Calculated properties

Within r2SCAN, SrLu2O4 (Fd-3m) is found to have an ε(0) of 13.6. Within r2SCAN+U, AlFeO₆Te (P-31c) is found to have a calculated E_g of 2.40 eV. amorphous Hf53Zr47 oxide was studied in r2SCAN with HSE06's shift (remark: a learned potential made the glass), where its calculated optical band gap (Tauc) equals 5.161 eV and its refractive index n at λ = 633 nm equals 2.145. AgBi₈Cu₇O₈S₆Se₂ (Pmm2) was studied in r2SCAN+rVV10, where its theoretical density equals 8.56 g/cc, its formation energy ΔE_cp relative to the most competing phases equals 12 meV/atom and its cohesive energy (E_coh) equals 3.88 eV per atom. Ir₂LaSb₂ (P4/nmm) was studied in r2SCAN, where its density of states at the Fermi energy including spin-orbit interaction equals 0.59 per eV per atom. Within SevenNet-0+D3(BJ) (machine-learned potential), GeLuTe₃ (P-31m) is found to have a lowest zone-center optical phonon frequency (negative if imaginary) of 37.38 cm⁻¹. Within r2SCAN, from the optical spectrum, Ca₂GePd₃ (R-3m) (wavelength: 1240, thickness: 10) is found to have an intraband plasma energy ħω_p of 4.18 eV. Within r2SCAN with HSE06 band edges, a substitutional I dopant in diamond-cubic germanium (at the allowed chemical potentials that minimize its formation energy) (remark: further charges may be stable) is found to have a charge-state -3 formation energy (E_F at the VB maximum) of 7.02 eV.